| crystal | space group | method | result |
|---|---|---|---|
| Mg8Pt2Sn intermetallic | C2/m | r2SCAN meta-GGA | 11 component of the elastic stiffness tensor in Voigt notation 72.3 GPa; 12 component of the elastic stiffness tensor in Voigt notation 33.9 GPa; 13 component of the elastic stiffness tensor in Voigt notation 40.1 GPa; 22 component of the elastic stiffness tensor in Voigt notation 119 GPa; 23 component of the elastic stiffness tensor in Voigt notation 50.9 GPa; 33 component of the elastic stiffness tensor in Voigt notation 98.1 GPa |
| Ti4V2In5 intermetallic | P2/m | r2SCAN meta-GGA | V/N 18.9 Å³ per atom |